## BiLaRb$_{2}$Te$_{2}$S$_{2}$ (space group P2/m)
CAM-B3LYP results
remark: doubtful: the cell and its end members may not have kept one structure
enthalpy of mixing ΔH$_{mix}$ from the P2/m end members Rb$_{2}$LaBiTe$_{4}$ and Rb$_{2}$LaBiS$_{4}$: 37.22 meV/atom